Simulation summary

| Formula | Symmetry | Case | Functional | Remark | Result |
|---|---|---|---|---|---|
| TaMnPt2 | I4/mmm | - | PET-OMat-S (machine-learned potential) | - | bulk modulus K 200 GPa |
| NaLiNpF6 | P-31c, #163 | - | DFT (r2SCAN) | - | V/N 14 Å³/atom |
| Tl3VO4 | Imm2 | +1.5% uniaxial strain along [100], other dimensions held | MN12-SX | - | theoretical energy gap 3.4 eV |
| K4HgAs2 | R-3m, #166 | V_{Hg}[0], mercury-rich environment | r2SCAN+rVV10 | ends as As on Hg's site beside a vacancy of As | ΔM_tot 0.0 Bohr magnetons |
| C14H16MnN2O6 | P21/c, #14 | - | r2SCAN+rVV10 shifted to the HSE06 gap | - | n (E ∥ b, λ = 589 nm) 1.61; n(589 nm) at 15° from the a axis 1.72; n (λ = 589 nm, E at 50° to c) 1.80 |
| Rb2TlInBr4 | P2/m, #10 | - | GW (G0W0 from r2SCAN) | - | theoretical minimum vertical band gap 4.632 eV |
| CoZn3 | I4/mmm, #139 | using the CoPt3 cell parameters | DFT (r2SCAN) | - | net magnetization 0.4 μ_B/atom |
| Hf2C | P42/mnm, #136 | - | DFT (r2SCAN) | - | density 12.51 g/cm^3; formation energy with respect to competing phases 71 meV per atom; cohesive energy (E_coh) 7.48 eV per atom; electronic DOS g(E_F) 0.51 per eV per atom |
| V2InN | R-3m, #166 | - | DFT (r2SCAN) | - | lowest zone-center optical phonon frequency (negative if imaginary) 101.2 cm-1; ρ_ab (phonon-limited, 300 K) 47.52 μΩ-cm; ρ_ph(300 K) along c 44.97 μΩ-cm; electron-phonon coupling strength λ 0.944; electron mean free path at 300 K 1.975 nm |
| Ba2BiSbO6 | R-3 | - | DFT (r2SCAN) | - | frequency of the most intense IR-active phonon 511 cm-1; band strength A of the most intense IR absorption 3080 km/mol; ΣI_IR 10739 km/mol; frequency of the highest polar LO mode 649 cm-1 |
| Ti12GaSn3 | Pmmm, #47 | - | DFT (r2SCAN) | - | Ti 3d contribution to N(E_F) in states per eV per Ti atom 0.95; Ga 4s contribution to N(E_F) in states per eV per Ga atom 0.011; Ga 4p contribution to N(E_F) in states per eV per Ga atom 0.15; Sn 5s contribution to N(E_F) in states per eV per Sn atom 0.012; Sn 5p contribution to N(E_F) in states per eV per Sn atom 0.16 |
| Zr5GeSb2 | I4/mcm, #140 | - | DFT (r2SCAN) | - | N(E_F) 0.58 per eV per atom |